Computed values

Q: What does r²SCAN give for Na2CrZrSe4 in P2/m?
A: The shortest Cr–Se bond length is 2.61 Å, the shortest Zr–Se bond length is 2.67 Å and the shortest Na–Se bond length is 2.94 Å.

Task: estimate the r²SCAN result for F9 Hg2 Li1 Rb3 in P-3m1, trigonal.
Answer: T_MF 301 K, Weiss temperature θ_W 273 K and spin-wave bandwidth 1260 meV

Task: estimate the r²SCAN result for Ni_i diffusion in rutile tin dioxide (doubly positive, unpaired electrons: 2) (remark: By the program's test, r2SCAN's top is a crossing of two electronic states, and not a smooth saddle).
Answer: migration energy along [0 0 1] 0.88 eV and upper limit on E_mig for 3D diffusion 2.26 eV

Task: estimate the HSE06+D3 result for indium monoselenide (InSe) in C2/m, monoclinic (+2% uniaxial strain along [100]) (remark: doubtful: the k-points may have missed a band edge, or a crossing of bands).
Answer: calculated lowest direct bandgap 2.026 eV
As measured, unstrained InSe (hexagonal layered) has a smallest direct gap of 1.4 eV.